DFT results

CoPt3 (space group R-3m) by PBEsol+DMFT → electronic heat capacity coefficient 65.64 mJ/(mol K²)
Sn3Rh2NiLa3 (space group No. 189) by DFT (r2SCAN) → E_hull 0.0 meV atom⁻¹, cohesive energy per atom 4.97 eV atom⁻¹, density of states at the Fermi level 0.51 per eV per atom, bare Sommerfeld coefficient 10.80 mJ/(mol K²), D_calc 8.45 g/cm^3, formation enthalpy with spin-orbit coupling -0.848 eV atom⁻¹
InZnRh2 (space group No. 123) by PBEsol+DMFT → electronic heat capacity coefficient 3.660 mJ/(mol K²)
In2O3 (space group No. 60) by DFT (r2SCAN) → S_vib(50 K) 6.5 J/(mol K), S_vib(100 K) 25.5 J/(mol K), S_vib(200 K) 67.5 J/(mol K), S_vib(298 K) 103.5 J/(mol K), S_vib(600 K) 180.5 J/(mol K), S_vib(1000 K) 242.0 J/(mol K) [experiment: In2O3 (cubic, Ia-3): standard entropy = 104 J/(mol K)]